First-principles data

r²SCAN with HSE06 band edges run on Rh2Ge on Ge(110) finished: φ_Bn = 0.421 eV, φ_Bp = 0.232 eV
SevenNet-l3i5 (machine-learned potential) run on triclinic HgGaAlS3Se in P1, -1% (010) biaxial strain finished: elastic strain energy = 0.999 meV per atom, average in-plane stress (σ_xx + σ_yy)/2 (tensile > 0) = -0.662 GPa
r2SCAN run on NbO2 in C2/m finished: intensity reflection coefficient at 450 nm = 18 %, intensity reflection coefficient at 550 nm = 29 %, intensity reflection coefficient at 633 nm = 26 %, intensity reflection coefficient at 650 nm = 26 %
r²SCAN+rVV10 run on cubic tellurium in Pm-3m finished: real relative permittivity (n² − k²) at 633 nm = -32, imaginary part of the dielectric constant at a wavelength of 633 nm = 2.3
rVV10 run on Se2Te in C2 (remark: doubtful: it relaxed to a cell whose proportions differ from the given one's by over 8%) finished: calculated VBM–CBM gap = 0.35 eV
r²SCAN+rVV10 run on Tl3Pu2TiSe6 in C2/m finished: formation energy relative to the convex hull = 30 meV per atom, cohesive energy = 4.21 eV per atom, mass density = 8.08 g/cc
r²SCAN+rVV10 run on orthorhombic La4PTe3 in Cmmm finished: B_0 = 63 GPa
r2SCAN run on tetragonal TaRuCu2 in I4/mmm finished: electric field gradient V_zz at Ta = 4.08 ×10²¹ V/m², η_Q(Ta) = 0.00, Ta quadrupolar coupling magnitude = 313 MHz, highest pure quadrupole resonance frequency of tantalum = 67.0 MHz, electric field gradient V_zz at Ru = -12.3 ×10²¹ V/m², η_Q(Ru) = 0.00
HSE06 run on tetragonal CaRhSn in P4/nmm finished: lowest optical phonon frequency at Γ (imaginary shown as negative) = 98.84 cm^-1
r²SCAN with HSE06 band edges run on Sm2CoScO6 in P21/c, Sm on Sc's site, in the growth that favours it most (remark: further charges may be stable) finished: defect formation enthalpy with the Fermi energy at midgap = 1.86 eV
PET-MAD-S 1.6 (machine-learned potential) run on trigonal CsLiHgF6 in P3m1 (remark: without LO-TO splitting) finished: maximum zone-center phonon frequency (no LO-TO splitting) = 483 cm^-1
r²SCAN+rVV10 run on triclinic CuAu2F8 in P-1 finished: effective mass of electrons = 3.30 mₑ
r²SCAN+rVV10 run on triclinic CsTh2I5 in P1 finished: magnetization M = 0.00 μB per atom
r²SCAN+U run on ZnV3O(PO4)3 in P21/m finished: valence-band effective DOS at 300 K = 2.9e+20 cm^-3, VB1–VB2 splitting in the spin channel of the VBM = 0.22 eV, separation of the valence-band edges of the two spin channels = 0.35 eV
r2SCAN run on trigonal TiNb3Sn2B2 in P3m1 finished: volume = 16.3 A^3/atom
r²SCANh run on triclinic Be15Sc2Ge15N32 in P1 finished: volume = 9.4 A^3/atom
r²SCAN+rVV10 with HSE06 band edges run on ZnSiAs2(100) with a Si3Ge(110) [diamond structure (100)] overlayer, fit 2 (remark: not checked against measurements) finished: valence band offset ΔE_v (positive if lower in ZnSiAs2) = -0.06 eV, conduction band offset ΔE_c (positive if lower in ZnSiAs2) = -0.93 eV
r²SCAN+rVV10 run on FrCuPaSe3 in Cmcm finished: first-neighbor distance r(Cu–Se) = 2.44 Å, first-neighbor distance r(Pa–Se) = 2.84 Å, first-neighbor distance r(Fr–Se) = 3.65 Å
r²SCAN+rVV10 with HSE06 band edges run on BaF2(111) with an InGaZnO4(11-20) overlayer finished: valence band offset ΔE_v (positive if lower in BaF2) = 2.96 eV, conduction band offset ΔE_c (positive if lower in BaF2) = -2.89 eV
r2SCAN run on WRu in Pmma finished: electronic DOS in a window of about ±0.2 eV centered on the Fermi energy = 0.987 states/eV per atom, ⟨v_F⟩ = 3.968 10⁵ m/s
r2SCAN run on orthorhombic Bi3RuO7 in C222_1 (remark: has imaginary modes; without LO-TO splitting) finished: maximum zone-center phonon frequency (no LO-TO splitting) = 712 cm^-1
r2SCAN run on Ag8In in I4/mmm, (211) surface finished: electron work function = 4.13 eV
r²SCAN + SOC run on orthorhombic YAsS in Pnma (remark: The undoped crystal's own electrons and holes change the coefficient by 10 μV/K or more up to 10¹⁹ per cm³ at 300 K, up to 10¹⁹ at 600 K and up to 10²⁰ at 900 K, and the second set's often at heavier doping and lower temperature too. Those values, of which some even have their sign reversed, hang on the gap, and on giving electrons and holes the same relaxation time. r2SCAN usually makes a gap too narrow) finished: intrinsic Seebeck coefficient along the a axis at 300 K = 182 μV/K, intrinsic Seebeck coefficient along the a axis at 600 K = 106 μV/K, intrinsic Seebeck coefficient along the a axis at 900 K = 115 μV/K, intrinsic b-axis thermopower at 300 K = -112 μV/K, intrinsic b-axis thermopower at 600 K = -79 μV/K, intrinsic b-axis thermopower at 900 K = -73 μV/K
r2SCAN run on rhombohedral Hf2GaC in R-3m finished: volume = 16.1 A^3/atom